DFT results

[G0W0 with spin-orbit coupling] ThZr₃O₈ (P4̄2m): computed band gap = 5.4 eV
[DFT-r2SCAN] CaIr₄Zn₈ (I4/mmm), Au incorporated on the Ir sublattice, x_Au = 25%: cell length a = 8.654 Å, c = 5.554 Å, avg. dopant–NN distance (10 neighbors) = 2.705 Å, lattice volume change on a per-atom basis = 2.149 %
[DFT-r2SCAN] Sr3ZnN2O (P4/mmm) (remark: doubtful): electron band mass = 0.56 m_0
[r2SCAN+rVV10] BiIn₃Te₄ (Immm): electron occupation of the 6s subshell per bismuth atom = 1.9, EF-referenced center of mass of the occupied Bi 6s partial DOS = -11.16 eV, electron occupation of the 6p subshell per bismuth atom = 2.7, EF-referenced center of mass of the occupied Bi 6p partial DOS = -3.60 eV, electron occupation of the 5s subshell per indium atom = 1.5, EF-referenced center of mass of the occupied In 5s partial DOS = -4.57 eV